compound	system	functional	calculated direct gap E_g,dir [eV]
molybdenum(IV) telluride	two-dimensional (2D) nanosheet, two layers, parallel, Te over a hollow	HSE06 hybrid DFT	1.562